Computed values

crystal	space group	system	functional	result
Ir2NiTa	I-4m2, No. 119	-	r²SCAN+rVV10	D(E) averaged from about 0.2 eV below to about 0.2 eV above E_F 1.147 states/eV per atom; Fermi velocity averaged over the Fermi surface 2.047 10⁵ m/s
HNiS2	Pmn21	on the lattice of HRhS2	r²SCAN+D3(BJ)	D(E) averaged from about 0.2 eV below to about 0.2 eV above E_F 0.359 states/eV per atom
ScV2B6	P6/mmm	(10-10) surface, 9.1 Å film	HSE	D(E) averaged from about 0.2 eV below to about 0.2 eV above E_F 0.241 states/eV per atom
AlCu2	P-3m1, No. 164	-	HISS	D(E) averaged from about 0.2 eV below to about 0.2 eV above E_F 0.173 states/eV per atom
WTl2Br6	Fm-3m, No. 225	biaxially strained by -1% in the (111) plane	vdW-DF3-opt1	D(E) averaged from about 0.2 eV below to about 0.2 eV above E_F 0.983 states/eV per atom; E(ε) − E(0) 0.911 meV atom⁻¹; average in-plane stress (tensile positive) -0.547 GPa
HfZrSe3Te	P3m1	-1.5% uniaxial strain along [1-100]	MVS	D(E) averaged from about 0.2 eV below to about 0.2 eV above E_F 0.108 states/eV per atom
CoNiAl3	Imm2	-	GGA-PBEsol	D(E) averaged from about 0.2 eV below to about 0.2 eV above E_F 0.603 states/eV per atom
D019 GaFe3	-	(10-10) slab, 13.2 Å thin film	GAM	D(E) averaged from about 0.2 eV below to about 0.2 eV above E_F 0.797 states/eV per atom; degree of spin polarisation around E_F -52.75 %; maximum atom-resolved spin moment 2.725 μ_B
FeHf4	I4/m, No. 87	-	HISS	D(E) averaged from about 0.2 eV below to about 0.2 eV above E_F 0.662 states/eV per atom; degree of spin polarisation around E_F -0.76 %; maximum atom-resolved spin moment 1.755 μ_B
Mg4Sr	I4/m, No. 87	(110) slab, 15.2 Å thin film	r²SCAN	D(E) averaged from about 0.2 eV below to about 0.2 eV above E_F 0.559 states/eV per atom
rock-salt CdTe	Fm-3m	+1.5% biaxial strain in the (111) plane	LAK	D(E) averaged from about 0.2 eV below to about 0.2 eV above E_F 0.427 states/eV per atom; Fermi velocity averaged over the Fermi surface 4.368 10⁵ m/s; E(ε) − E(0) 2.897 meV atom⁻¹; average in-plane stress (tensile positive) 1.071 GPa
SnTi3	Pmmn, No. 59	-	MS-B86bl	D(E) averaged from about 0.2 eV below to about 0.2 eV above E_F 1.082 states/eV per atom
SnZn2Au	P4/mmm, No. 123	-	GGA-PBEsol	D(E) averaged from about 0.2 eV below to about 0.2 eV above E_F 0.374 states/eV per atom; Fermi velocity averaged over the Fermi surface 11.62 10⁵ m/s; elastic modulus C11 79.80 GPa; elastic modulus C12 80.54 GPa; elastic modulus C13 76.32 GPa; elastic modulus C33 82.58 GPa
YZrCu	P4/nmm	-	GGA-PBEsol	D(E) averaged from about 0.2 eV below to about 0.2 eV above E_F 0.814 states/eV per atom; modulus of rigidity (Hill average) 27.27 GPa; Young's modulus (Voigt–Reuss–Hill average) 73.33 GPa; elastic modulus C11 102.2 GPa; elastic modulus C12 53.78 GPa; elastic modulus C13 67.96 GPa
Pt4Co2Ni2Fe	Cm, No. 8	-	r²SCAN	D(E) averaged from about 0.2 eV below to about 0.2 eV above E_F 0.676 states/eV per atom; degree of spin polarisation around E_F -55.62 %; maximum atom-resolved spin moment 3.245 μ_B
Al3Co	P63/mmc, No. 194	+1.5% [0001] uniaxial strain	DFT-LDA	D(E) averaged from about 0.2 eV below to about 0.2 eV above E_F 0.208 states/eV per atom; E(ε) − E(0) 2.759 meV atom⁻¹; stress along the uniaxial loading direction (positive for tension) 4.282 GPa